DFT results

Compound, Space group, Method, Remark, Result
zinc-blende BP, F-43m, r²SCAN + SOC, -, undoped conductivity over relaxation time (900 K) 0.0033 ×10¹⁸ per Ω m s
ScInS₂, R3̄m, r²SCAN + SOC, "The undoped crystal's own electrons and holes change the coefficient by 10 μV/K or more up to 10¹⁸ per cm³ at 600 K and up to 10¹⁹ at 900 K, and the second set's often at heavier doping and lower temperature too. Those values hang on the gap, and on giving electrons and holes the same relaxation time. r2SCAN usually makes a gap too narrow. HSE06 gives these bands a gap of 0.82 eV", undoped conductivity over relaxation time (300 K) 2e-05 ×10¹⁸ per Ω m s; undoped conductivity over relaxation time (600 K) 0.020 ×10¹⁸ per Ω m s; undoped conductivity over relaxation time (900 K) 0.26 ×10¹⁸ per Ω m s
AuRhS₂, R3̄m, HSE06 + SOC, -, "undoped conductivity over relaxation time (a, 900 K) 0.0012 ×10¹⁸ per Ω m s; undoped conductivity over relaxation time (c, 900 K) 0.0021 ×10¹⁸ per Ω m s"
SrSiP₂, I4̄2d, r²SCAN + SOC, -, undoped conductivity over relaxation time (900 K) 0.00051 ×10¹⁸ per Ω m s